crystal	space group	theory	result
Al1 Cu1	P212121, orthorhombic	r²SCAN	mean Cu Bader volume 17.2 Å³; mean Al Bader volume 9.4 Å³
As1 Cs2 S5	P-1, triclinic	r²SCAN+rVV10	mean Cs Bader volume 38.3 Å³; mean As Bader volume 14.9 Å³; mean S Bader volume 32.0 Å³
CaC2O4N4H6	P21/c, monoclinic	r²SCAN+rVV10	mean Ca Bader volume 11.7 Å³; mean C Bader volume 3.9 Å³; mean O Bader volume 16.3 Å³; mean N Bader volume 13.4 Å³; mean H Bader volume 3.5 Å³
Ga7 La2 Ni1	P-4m2, tetragonal	r²SCAN	mean La Bader volume 22.7 Å³; mean Ni Bader volume 16.8 Å³; mean Ga Bader volume 18.8 Å³
WCrB2	I-4m2	r²SCAN	mean W Bader volume 12.6 Å³; mean Cr Bader volume 9.1 Å³; mean B Bader volume 8.2 Å³
Ru4 Sc5 Sn1	P4/mmm, tetragonal	r²SCAN	mean Sc Bader volume 10.5 Å³; mean Ru Bader volume 23.5 Å³; mean Sn Bader volume 28.7 Å³
As1 Ni6	P4/mmm, tetragonal	r²SCAN	mean Ni Bader volume 11.1 Å³; mean As Bader volume 15.5 Å³
Ni4Pd5Ag	P4/mmm	r²SCAN	mean Ni Bader volume 10.8 Å³; mean Pd Bader volume 15.3 Å³; mean Ag Bader volume 15.4 Å³
Ir1 Mg6 Pd2	P-3m1, trigonal	r²SCAN	mean Mg Bader volume 6.7 Å³; mean Ir Bader volume 33.5 Å³; mean Pd Bader volume 40.2 Å³
Au1 Cu2 Zn2	C2/m, monoclinic	r²SCAN	mean Cu Bader volume 12.2 Å³; mean Au Bader volume 19.5 Å³; mean Zn Bader volume 11.9 Å³
Ca1 P6 Pa2 Sr3	C2/m, monoclinic	r²SCAN+rVV10	mean Sr Bader volume 19.3 Å³; mean Ca Bader volume 13.9 Å³; mean Pa Bader volume 20.5 Å³; mean P Bader volume 33.1 Å³
Ba3 Ga5	Cmcm, orthorhombic	r²SCAN	mean Ba Bader volume 30.6 Å³; mean Ga Bader volume 28.2 Å³
VAgAu4	Pmmm	r²SCAN	mean V Bader volume 10.8 Å³; mean Ag Bader volume 15.5 Å³; mean Au Bader volume 19.1 Å³
Co2 Fe1 V2	Cmc21, orthorhombic	r²SCAN	mean V Bader volume 10.0 Å³; mean Fe Bader volume 13.1 Å³; mean Co Bader volume 13.0 Å³
A-phase vanadium(IV) oxide	P4/ncc, tetragonal	r²SCAN+U	mean V Bader volume 7.2 Å³; mean O Bader volume 13.2 Å³
Sc3RhGa2	P4/mmm	r²SCAN	mean Sc Bader volume 11.4 Å³; mean Rh Bader volume 24.8 Å³; mean Ga Bader volume 24.4 Å³
C11H8FNO	P-1, triclinic	r²SCAN+rVV10	mean C Bader volume 10.0 Å³; mean H Bader volume 6.0 Å³; mean O Bader volume 18.1 Å³; mean N Bader volume 13.2 Å³; mean F Bader volume 15.4 Å³
Ag5 Li5 Mg2	C2/m, monoclinic	r²SCAN	mean Li Bader volume 3.7 Å³; mean Mg Bader volume 9.5 Å³; mean Ag Bader volume 32.9 Å³
Fe4 Ni1 Ti5	P4/mmm, tetragonal	r²SCAN	mean Ti Bader volume 9.8 Å³; mean Fe Bader volume 16.4 Å³; mean Ni Bader volume 16.5 Å³
Al2 Cu5 Mg1	P4/mmm, tetragonal	r²SCAN	mean Mg Bader volume 5.1 Å³; mean Cu Bader volume 15.9 Å³; mean Al Bader volume 9.4 Å³
Pd3RhTe6	R3	r²SCAN	mean Pd Bader volume 18.6 Å³; mean Rh Bader volume 18.2 Å³; mean Te Bader volume 28.5 Å³
Ir1 Mg6	Cmcm, orthorhombic	r²SCAN	mean Mg Bader volume 10.5 Å³; mean Ir Bader volume 65.5 Å³
Cu7 Rh1	Fm-3m, cubic	r²SCAN	mean Rh Bader volume 15.4 Å³; mean Cu Bader volume 11.3 Å³
Pd6ZnAl5	Immm	r²SCAN	mean Pd Bader volume 20.9 Å³; mean Zn Bader volume 11.4 Å³; mean Al Bader volume 6.6 Å³